First-principles data

| compound | symmetry | system | theory | remark | result |
|---|---|---|---|---|---|
| YCuW2O8 | P-1 | electrons | HSE06 with spin–orbit coupling | - | peak τ-scaled power factor σS²/τ at room temperature 9.4 ×10¹⁰ W/(m K² s); peak τ-scaled power factor σS²/τ at 600 K 20 ×10¹⁰ W/(m K² s); peak τ-scaled power factor σS²/τ at 900 K 24 ×10¹⁰ W/(m K² s) |
| K3AlO3 | C2/m | holes | r2SCAN with spin–orbit coupling | The holes are so heavy that they may hop rather than move in bands, which the calculation assumes | peak τ-scaled power factor σS²/τ at room temperature 5.1 ×10¹⁰ W/(m K² s); peak τ-scaled power factor σS²/τ at 600 K 5.1 ×10¹⁰ W/(m K² s); peak τ-scaled power factor σS²/τ at 900 K 4.6 ×10¹⁰ W/(m K² s) |
| AgGaTe2 | P-4m2, #115 | p-type transport | r2SCAN with spin–orbit coupling | The undoped crystal's own electrons and holes change the coefficient by 10 μV/K or more up to 10¹⁹ per cm³ at 300 K, up to 10¹⁹ at 600 K and up to 10²⁰ at 900 K, and the second set's often at heavier doping and lower temperature too. Those values, of which some even have their sign reversed, hang on the gap, and on giving electrons and holes the same relaxation time. r2SCAN usually makes a gap too narrow. HSE06 gives these bands a gap of 0.31 eV | peak τ-scaled power factor σS²/τ at room temperature under the constraint abs(S) ≥ 100 μV K⁻¹ 5.4 ×10¹⁰ W/(m K² s); peak τ-scaled power factor σS²/τ at 600 K under the constraint abs(S) ≥ 100 μV K⁻¹ 22 ×10¹⁰ W/(m K² s) |
| ThRh2 | P63/mmc, #194 | conduction electrons | r2SCAN with spin–orbit coupling | The undoped crystal's own electrons and holes change the coefficient by 10 μV/K or more up to 10²¹ per cm³ at 300 K, up to 10²¹ at 600 K and up to 10²¹ at 900 K, and the second set's often at heavier doping and lower temperature too. Those values hang on the overlap, and on giving electrons and holes the same relaxation time. HSE06 gives these bands no gap | peak τ-scaled power factor σS²/τ at room temperature 0.41 ×10¹⁰ W/(m K² s); peak τ-scaled power factor σS²/τ at 600 K 2.7 ×10¹⁰ W/(m K² s); peak τ-scaled power factor σS²/τ at 900 K 5.2 ×10¹⁰ W/(m K² s) |
| Ca2Sb2O7 | Fd-3m, #227 | conduction electrons | HSE06 with spin–orbit coupling | - | peak τ-scaled power factor σS²/τ at room temperature 2.3 ×10¹⁰ W/(m K² s); peak τ-scaled power factor σS²/τ at 600 K 6.3 ×10¹⁰ W/(m K² s); peak τ-scaled power factor σS²/τ at 900 K 11 ×10¹⁰ W/(m K² s) |
| Sr3SeO6 | P21/c | electrons | r2SCAN with spin–orbit coupling | - | peak τ-scaled power factor σS²/τ at room temperature under the constraint abs(S) ≥ 100 μV K⁻¹ 12 ×10¹⁰ W/(m K² s) |
| Sr2InTaO6 | I4/m, #87 | p-type transport | HSE06 with spin–orbit coupling | - | peak τ-scaled power factor σS²/τ at room temperature 40 ×10¹⁰ W/(m K² s); peak τ-scaled power factor σS²/τ at 600 K 49 ×10¹⁰ W/(m K² s); peak τ-scaled power factor σS²/τ at 900 K 52 ×10¹⁰ W/(m K² s) |
| ZnBeSe2 | I-42d, #122 | p-type transport | r2SCAN with spin–orbit coupling | - | peak τ-scaled power factor σS²/τ at 600 K under the constraint abs(S) ≥ 100 μV K⁻¹ 26 ×10¹⁰ W/(m K² s) |
| ZnV2O2F8 | P-1, #2 | p-type transport | r2SCAN with spin–orbit coupling | The holes are so heavy that they may hop rather than move in bands, which the calculation assumes | peak τ-scaled power factor σS²/τ at room temperature 12 ×10¹⁰ W/(m K² s); peak τ-scaled power factor σS²/τ at 600 K 14 ×10¹⁰ W/(m K² s); peak τ-scaled power factor σS²/τ at 900 K 13 ×10¹⁰ W/(m K² s) |
| Hf2ZrNi4Bi4 | I-42m, #121 | conduction electrons | r2SCAN with spin–orbit coupling | The undoped crystal's own electrons and holes change the coefficient by 10 μV/K or more up to 10¹⁸ per cm³ at 600 K and up to 10¹⁹ at 900 K, and the second set's often at heavier doping and lower temperature too. Those values hang on the gap, and on giving electrons and holes the same relaxation time. HSE06 gives these bands a gap of 0.63 eV | peak τ-scaled power factor σS²/τ at room temperature 12 ×10¹⁰ W/(m K² s); peak τ-scaled power factor σS²/τ at 600 K 42 ×10¹⁰ W/(m K² s); peak τ-scaled power factor σS²/τ at 900 K 71 ×10¹⁰ W/(m K² s) |
| K3YF6 | P21/c, #14 | p-type transport | HSE06 with spin–orbit coupling | The holes are so heavy that they may hop rather than move in bands, which the calculation assumes | peak τ-scaled power factor σS²/τ at room temperature 4.8 ×10¹⁰ W/(m K² s); peak τ-scaled power factor σS²/τ at 600 K 4.1 ×10¹⁰ W/(m K² s); peak τ-scaled power factor σS²/τ at 900 K 3.9 ×10¹⁰ W/(m K² s) |
| ZnBeGe2N4 | I-4, #82 | conduction electrons | r2SCAN with spin–orbit coupling | - | peak τ-scaled power factor σS²/τ at room temperature 2.1 ×10¹⁰ W/(m K² s); peak τ-scaled power factor σS²/τ at 600 K 5.7 ×10¹⁰ W/(m K² s); peak τ-scaled power factor σS²/τ at 900 K 10 ×10¹⁰ W/(m K² s) |
| AgBSe2 | P-1 | electrons | r2SCAN with spin–orbit coupling | - | peak τ-scaled power factor σS²/τ at room temperature 4.4 ×10¹⁰ W/(m K² s); peak τ-scaled power factor σS²/τ at 600 K 13 ×10¹⁰ W/(m K² s); peak τ-scaled power factor σS²/τ at 900 K 22 ×10¹⁰ W/(m K² s) |
| monoclinic double perovskite Sr2ScNbO6 | - | conduction electrons | r2SCAN with spin–orbit coupling | - | peak τ-scaled power factor σS²/τ at room temperature 28 ×10¹⁰ W/(m K² s); peak τ-scaled power factor σS²/τ at 600 K 65 ×10¹⁰ W/(m K² s); peak τ-scaled power factor σS²/τ at 900 K 95 ×10¹⁰ W/(m K² s) |
| BaLaAuTeSe2 | Cmcm, #63 | conduction electrons | HSE06 with spin–orbit coupling | - | peak τ-scaled power factor σS²/τ at room temperature 6.4 ×10¹⁰ W/(m K² s); peak τ-scaled power factor σS²/τ at 600 K 16 ×10¹⁰ W/(m K² s); peak τ-scaled power factor σS²/τ at 900 K 26 ×10¹⁰ W/(m K² s) |
| stannite Cu2HgSnS4 | - | p-type transport | HSE06 with spin–orbit coupling | - | peak τ-scaled power factor σS²/τ at room temperature 14 ×10¹⁰ W/(m K² s); peak τ-scaled power factor σS²/τ at 600 K 39 ×10¹⁰ W/(m K² s); peak τ-scaled power factor σS²/τ at 900 K 68 ×10¹⁰ W/(m K² s) |
| NaAlSi | P4/nmm | electrons | r2SCAN with spin–orbit coupling | The undoped crystal's own electrons and holes change the coefficient by 10 μV/K or more up to 10²⁰ per cm³ at 300 K, up to 10²⁰ at 600 K and up to 10²⁰ at 900 K, and the second set's often at heavier doping and lower temperature too. Those values, of which some even have their sign reversed, hang on the overlap, and on giving electrons and holes the same relaxation time. r2SCAN can close a real gap. HSE06 gives these bands no gap | peak τ-scaled power factor σS²/τ at room temperature 3.0 ×10¹⁰ W/(m K² s); peak τ-scaled power factor σS²/τ at 600 K 13 ×10¹⁰ W/(m K² s); peak τ-scaled power factor σS²/τ at 900 K 26 ×10¹⁰ W/(m K² s) |
| La2Bi2Ti3O12 | Fmm2 | electrons | r2SCAN with spin–orbit coupling | - | peak τ-scaled power factor σS²/τ at room temperature under the constraint abs(S) ≥ 100 μV K⁻¹ 3.5 ×10¹⁰ W/(m K² s); peak τ-scaled power factor σS²/τ at 600 K under the constraint abs(S) ≥ 100 μV K⁻¹ 7.3 ×10¹⁰ W/(m K² s); peak τ-scaled power factor σS²/τ at 900 K under the constraint abs(S) ≥ 100 μV K⁻¹ 21 ×10¹⁰ W/(m K² s) |
| Ba2SnSbAs | P21/m, #11 | p-type transport | HSE06 with spin–orbit coupling | - | peak τ-scaled power factor σS²/τ at room temperature 3.8 ×10¹⁰ W/(m K² s); peak τ-scaled power factor σS²/τ at 600 K 9.1 ×10¹⁰ W/(m K² s); peak τ-scaled power factor σS²/τ at 900 K 13 ×10¹⁰ W/(m K² s) |
| LaTa7O19 | P-6c2, #188 | p-type transport | r2SCAN with spin–orbit coupling | The holes are so heavy that they may hop rather than move in bands, which the calculation assumes | peak τ-scaled power factor σS²/τ at room temperature 5.9 ×10¹⁰ W/(m K² s); peak τ-scaled power factor σS²/τ at 600 K 10 ×10¹⁰ W/(m K² s); peak τ-scaled power factor σS²/τ at 900 K 15 ×10¹⁰ W/(m K² s) |
| Rb2Be2Si2O7 | Pnn2, #34 | conduction electrons | r2SCAN with spin–orbit coupling | - | peak τ-scaled power factor σS²/τ at 600 K 8.1 ×10¹⁰ W/(m K² s); peak τ-scaled power factor σS²/τ at 900 K 15 ×10¹⁰ W/(m K² s) |
| SbSiTe3 | R-3, #148 | conduction electrons | HSE06 with spin–orbit coupling | - | peak τ-scaled power factor σS²/τ at room temperature under the constraint abs(S) ≥ 100 μV K⁻¹ 2.0 ×10¹⁰ W/(m K² s) |
| ordered Mg0.5Hg0.5Se | R3m, #160 | p-type transport | HSE06 with spin–orbit coupling | - | peak τ-scaled power factor σS²/τ at room temperature 6.0 ×10¹⁰ W/(m K² s); peak τ-scaled power factor σS²/τ at 600 K 17 ×10¹⁰ W/(m K² s); peak τ-scaled power factor σS²/τ at 900 K 33 ×10¹⁰ W/(m K² s) |
| HgCdTe2 | P3m1 | electrons | r2SCAN with spin–orbit coupling | The undoped crystal's own electrons and holes change the coefficient by 10 μV/K or more up to 10¹⁸ per cm³ at 600 K and up to 10¹⁹ at 900 K, and the second set's often at heavier doping and lower temperature too. Those values hang on the gap, and on giving electrons and holes the same relaxation time. r2SCAN usually makes a gap too narrow. HSE06 gives these bands a gap of 0.34 eV | peak τ-scaled power factor σS²/τ at room temperature under the constraint abs(S) ≥ 100 μV K⁻¹ 0.44 ×10¹⁰ W/(m K² s); peak τ-scaled power factor σS²/τ at 600 K under the constraint abs(S) ≥ 100 μV K⁻¹ 1.4 ×10¹⁰ W/(m K² s); peak τ-scaled power factor σS²/τ at 900 K under the constraint abs(S) ≥ 100 μV K⁻¹ 3.3 ×10¹⁰ W/(m K² s) |